DFT results

We ran r2SCAN meta-GGA on SrGd2O4 [Pnma] and found that its mean linear thermal expansion at 300 K in the full quasi-harmonic approximation by r2SCAN is 11.7 10⁻⁶/K and its share of the positive part of the expansion at 300 K that modes with a negative Grüneisen parameter cancel, by r2SCAN is 0.00 %. When ScSbO4 [I41md] is calculated with r2SCAN meta-GGA, the mean linear thermal expansion at 300 K in the full quasi-harmonic approximation by r2SCAN is 3.8 10⁻⁶/K, the share of the positive part of the expansion at 300 K that modes with a negative Grüneisen parameter cancel, by r2SCAN is 15 % and the ratio of the lattice thermal conductivity to the linear expansion at 300 K in r2SCAN is 5.23 MW/m.